r2SCAN predicts that W2OsN (space group P-6m2) has a cell volume (4 atoms) of 50.24 Å³.
PET-OMat-S (machine-learned potential) predicts that Co3Ga2Al (space group I4/mmm) has a unit cell volume (Z = 4) of 284.0 Å³ and a volume per atom of 11.84 Å³.